| formula | space group | case | functional | result |
|---|---|---|---|---|
| film of orthorhombic CuTe(001) on NaCl-type HoN(100) | - | - | r²SCAN+rVV10 | minimum atom–atom distance between film and substrate 3.32 Å; interface dipole potential 1.17 eV |
| Au1 Ga2 La1 Pt1 | No. 129 | - | DFT-r2SCAN | CIE L* 80; redness (a*) -1; b* (CIELAB color) 13; chroma (C*$_{ab}$) 13 |
| Bi1 O2 S1 Y1 | No. 11 | - | r²SCAN shifted to the HSE06 gap+SOC | refractive index nearly perpendicular to (100) at a wavelength of 589 nm 2.56; n$_b$(589 nm) 2.57; 589 nm refractive index for polarization 7° off the c-axis 2.75 |
| Al1 K1 Se2 | No. 122 | 6 GPa | DFT-r2SCAN | calculated minimum vertical band gap 3.483 eV |